According to r²SCAN, Ba2Gd(BO3)2Cl (P21/m) has a principal component of the electric field gradient at the gadolinium site of -2.86 ×10²¹ V/m², an EFG asymmetry parameter η at the Gd site of 0.01, a magnitude of the Gd quadrupole coupling constant of 87.9 MHz, a highest nuclear quadrupole resonance frequency of gadolinium of 44.0 MHz, a principal component of the electric field gradient at the chlorine site of -1.41 ×10²¹ V/m² and an EFG asymmetry parameter η at the Cl site of 0.72. At the r²SCAN+rVV10 level, C<sub>16</sub>H<sub>24</sub>CoKO<sub>10</sub> (R3, No. 146) shows a principal component of the electric field gradient at the potassium site of 2.54 ×10²¹ V/m², an EFG asymmetry parameter η at the K site of 0.00, a magnitude of the K quadrupole coupling constant of 3.70 MHz, a highest nuclear quadrupole resonance frequency of potassium of 1.85 MHz, a principal component of the electric field gradient at the cobalt site of 0.65 ×10²¹ V/m² and an EFG asymmetry parameter η at the Co site of 0.00. According to r²SCAN, CsK<sub>2</sub>O<sub>6</sub> (P6/mmm, No. 191) has a principal component of the electric field gradient at the cesium site of 20.6 ×10²¹ V/m², an EFG asymmetry parameter η at the Cs site of 0.00, a magnitude of the Cs quadrupole coupling constant of 1.71 MHz, a highest nuclear quadrupole resonance frequency of cesium of 0.365 MHz, a principal component of the electric field gradient at the potassium site of 0.194 ×10²¹ V/m² and an EFG asymmetry parameter η at the K site of 0.29. At the r²SCAN level, Mg2Pt4Si3 (Cmce) shows a principal component of the electric field gradient at the magnesium site of -1.48 ×10²¹ V/m², an EFG asymmetry parameter η at the Mg site of 0.17, a magnitude of the Mg quadrupole coupling constant of 7.12 MHz and a highest nuclear quadrupole resonance frequency of magnesium of 2.12 MHz. At the r²SCAN level, Pd<sub>2</sub>Ni<sub>5</sub>Co (Immm, No. 71) shows a principal component of the electric field gradient at the cobalt site of -1.85 ×10²¹ V/m², an EFG asymmetry parameter η at the Co site of 0.86, a magnitude of the Co quadrupole coupling constant of 18.8 MHz, a highest nuclear quadrupole resonance frequency of cobalt of 3.71 MHz, a principal component of the electric field gradient at the palladium site of 4.57 ×10²¹ V/m² and an EFG asymmetry parameter η at the Pd site of 0.15. At the r²SCAN+U level, GaMnRbF<sub>6</sub> (P312, No. 149) shows a principal component of the electric field gradient at the fluorine site of 7.60 ×10²¹ V/m² and an EFG asymmetry parameter η at the F site of 0.58. According to r²SCAN+U, FeP2O7 (Cc) has a principal component of the electric field gradient at the iron site of 4.46 ×10²¹ V/m² and an EFG asymmetry parameter η at the Fe site of 0.64. According to r²SCAN, Pt<sub>2</sub>MoGe<sub>2</sub>Si (Pmc2<sub>1</sub>, No. 26) has a principal component of the electric field gradient at the molybdenum site of -3.88 ×10²¹ V/m², an EFG asymmetry parameter η at the Mo site of 0.81, a magnitude of the Mo quadrupole coupling constant of 2.06 MHz, a highest nuclear quadrupole resonance frequency of molybdenum of 0.563 MHz and a principal component of the electric field gradient at the silicon site of -3.51 ×10²¹ V/m². At the r²SCAN level, ZrHfCa<sub>2</sub>N<sub>4</sub> (P2/m, No. 10) shows a principal component of the electric field gradient at the hafnium site of 6.72 ×10²¹ V/m², an EFG asymmetry parameter η at the Hf site of 0.08, a magnitude of the Hf quadrupole coupling constant of 548 MHz, a highest nuclear quadrupole resonance frequency of hafnium of 117 MHz, a principal component of the electric field gradient at the zirconium site of 3.18 ×10²¹ V/m² and an EFG asymmetry parameter η at the Zr site of 0.09. At the r²SCAN level, GaLaCaGe (Amm2, No. 38) shows a principal component of the electric field gradient at the calcium site of -1.26 ×10²¹ V/m², an EFG asymmetry parameter η at the Ca site of 0.15, a magnitude of the Ca quadrupole coupling constant of 1.24 MHz, a highest nuclear quadrupole resonance frequency of calcium of 0.265 MHz, a principal component of the electric field gradient at the lanthanum site of 1.84 ×10²¹ V/m² and an EFG asymmetry parameter η at the La site of 0.52. At the r²SCAN level, Ni<sub>3</sub>Ti<sub>3</sub>GeSi<sub>2</sub> (P-62m, No. 189) shows a principal component of the electric field gradient at the titanium site of -1.52 ×10²¹ V/m², an EFG asymmetry parameter η at the Ti site of 0.84, a magnitude of the Ti quadrupole coupling constant of 9.08 MHz, a highest nuclear quadrupole resonance frequency of titanium of 1.80 MHz, a principal component of the electric field gradient at the nickel site of -1.08 ×10²¹ V/m² and an EFG asymmetry parameter η at the Ni site of 0.83. At the r²SCAN+U level, Sr3MgCoO6 (C2/c) shows a principal component of the electric field gradient at the magnesium site of -1.72 ×10²¹ V/m², an EFG asymmetry parameter η at the Mg site of 0.06, a magnitude of the Mg quadrupole coupling constant of 8.30 MHz, a highest nuclear quadrupole resonance frequency of magnesium of 2.49 MHz, a principal component of the electric field gradient at the cobalt site of 13.0 ×10²¹ V/m² and an EFG asymmetry parameter η at the Co site of 0.97. According to r²SCAN, Mo2Rh4Pt3 (C2/m) has a principal component of the electric field gradient at the molybdenum site of 2.70 ×10²¹ V/m², an EFG asymmetry parameter η at the Mo site of 0.20, a magnitude of the Mo quadrupole coupling constant of 1.43 MHz and a highest nuclear quadrupole resonance frequency of molybdenum of 0.427 MHz. At the r²SCAN+rVV10 level, Sn<sub>6</sub>TeSe<sub>2</sub>S<sub>3</sub> (C2/m, No. 12) shows a principal component of the electric field gradient at the tellurium site of -13.0 ×10²¹ V/m², an EFG asymmetry parameter η at the Te site of 0.43, a principal component of the electric field gradient at the selenium site of -5.46 ×10²¹ V/m² and an EFG asymmetry parameter η at the Se site of 0.67. At the r²SCAN level, Al<sub>4</sub>Au<sub>3</sub>Y<sub>2</sub>Si<sub>2</sub> (Cmmm, No. 65) shows a principal component of the electric field gradient at the yttrium site of 2.34 ×10²¹ V/m², an EFG asymmetry parameter η at the Y site of 0.47 and a principal component of the electric field gradient at the silicon site of 2.82 ×10²¹ V/m². At the r²SCAN level, PtPd<sub>3</sub>La<sub>2</sub>P<sub>4</sub> (P-4m2, No. 115) shows a principal component of the electric field gradient at the lanthanum site of -3.39 ×10²¹ V/m², an EFG asymmetry parameter η at the La site of 0.36, a magnitude of the La quadrupole coupling constant of 16.9 MHz and a highest nuclear quadrupole resonance frequency of lanthanum of 3.57 MHz.